compound & symmetry & functional & width of hyperbolic range [eV] & mean interband ε2 from 800 to 2500 nm \\
\hline
orthorhombic YRh$_{5}$Si$_{2}$ & Immm & r2SCAN & 0.00 & 46 \\